{"compound": "zinc-blende SiGe", "space_group": "F-43m", "system": "As on Si's site next to As on Si's site, an ordered alloy", "method": "HSE06", "remark": "As_Si–As_Si(+2) can rearrange into a lower defect; As_Si–As_Si can rearrange into a lower defect", "(+2/+1) thermodynamic transition level above the valence band edge [eV]": 0.90, "(+2/+1) thermodynamic transition level below the conduction band edge [eV]": 0.19}
{"compound": "AgMg2InS4", "space_group": "I-42m", "system": "N_S defect", "method": "DD-RSH-CAM", "(0/-1) thermodynamic transition level above the valence band edge [eV]": 1.65, "(0/-1) thermodynamic transition level below the conduction band edge [eV]": 1.96}
{"compound": "MgGeP2", "space_group": "I-42d", "system": "P_Ge defect", "method": "r2SCAN with HSE06 band edges", "(+1/0) thermodynamic transition level above the valence band edge [eV]": 1.75, "(+1/0) thermodynamic transition level below the conduction band edge [eV]": 0.35, "(0/-1) thermodynamic transition level above the valence band edge [eV]": 1.91, "(0/-1) thermodynamic transition level below the conduction band edge [eV]": 0.20}
{"compound": "Er2HfS5", "space_group": "Pnma", "system": "Mg_Er defect", "method": "r2SCAN with HSE06 band edges", "remark": "further charges may be stable; 4f levels left out", "(0/-1) thermodynamic transition level above the valence band edge [eV]": 0.07, "(0/-1) thermodynamic transition level below the conduction band edge [eV]": 2.00}
{"compound": "amorphous Zr18.18Al18.18O63.64", "system": "holes trapped by the film itself, arithmetic mean over sites", "method": "r2SCAN", "remark": "the same calculation in HSE06 failed its lab check; a learned potential made the glass", "(+2/+1) thermodynamic transition level above the valence band edge [eV]": 0.36, "(+1/0) thermodynamic transition level above the valence band edge [eV]": 0.19, "(+2/0) thermodynamic transition level above the valence band edge [eV]": 0.28}
{"compound": "Li4SeO5", "space_group": "C2/c", "system": "Cu_Li defect, 8f site at (0.11, 0.17, 0.44)", "method": "HSE06", "(+2/+1) thermodynamic transition level above the valence band edge [eV]": 0.35, "(+2/+1) thermodynamic transition level below the conduction band edge [eV]": 4.46, "(+1/0) thermodynamic transition level above the valence band edge [eV]": 2.71, "(+1/0) thermodynamic transition level below the conduction band edge [eV]": 2.09, "(0/-2) thermodynamic transition level above the valence band edge [eV]": 4.44, "(0/-2) thermodynamic transition level below the conduction band edge [eV]": 0.36}
{"compound": "Ca2BiO2(AsO4)", "space_group": "Cmc21", "system": "Si_As defect", "method": "r2SCAN with HSE06 band edges", "remark": "further charges may be stable", "(0/-1) thermodynamic transition level above the valence band edge [eV]": 0.99, "(0/-1) thermodynamic transition level below the conduction band edge [eV]": 3.54}
{"compound": "Ag2BeGeSe4", "space_group": "I-4", "system": "Sb on Ge's site", "method": "r2SCAN with HSE06 band edges", "(+1/0) thermodynamic transition level above the valence band edge [eV]": 0.93, "(+1/0) thermodynamic transition level below the conduction band edge [eV]": 0.76, "(0/-1) thermodynamic transition level above the valence band edge [eV]": 1.25, "(0/-1) thermodynamic transition level below the conduction band edge [eV]": 0.44}
{"compound": "galena (PbS)", "system": "P_S defect", "method": "HSE06", "(0/-1) thermodynamic transition level above the valence band edge [eV]": 0.00, "(0/-1) thermodynamic transition level below the conduction band edge [eV]": 0.81}
{"compound": "orthorhombic BaF2", "system": "Vac_F defect, Wyckoff position 4c at (0.47, 0.25, 0.83)", "method": "r2SCAN with HSE06 band edges", "(+1/0) thermodynamic transition level above the valence band edge [eV]": 6.75, "(+1/0) thermodynamic transition level below the conduction band edge [eV]": 2.37, "(0/-1) thermodynamic transition level above the valence band edge [eV]": 8.14, "(0/-1) thermodynamic transition level below the conduction band edge [eV]": 0.98}
{"compound": "MgGa4O7", "space_group": "C2/c", "system": "Li_Mg defect", "method": "DD-RSH-CAM", "remark": "further charges may be stable", "(0/-1) thermodynamic transition level above the valence band edge [eV]": 2.81, "(0/-1) thermodynamic transition level below the conduction band edge [eV]": 3.68}
{"compound": "cuprite (Cu2O)", "system": "nearest-neighbor Mg_Cu–Zn_Cu pair", "method": "HSE06", "remark": "the host may rearrange around Mg_Cu–Zn_Cu(+1)", "(+2/+1) thermodynamic transition level above the valence band edge [eV]": 0.54, "(+2/+1) thermodynamic transition level below the conduction band edge [eV]": 1.49}